DFT results

Q: What does DFT-PBEsol give for BaV2PdO8 (space group P-3) (remark: without LO-TO splitting)?
A: The highest phonon wavenumber at q = 0 (without LO–TO splitting) is 930 cm⁻¹.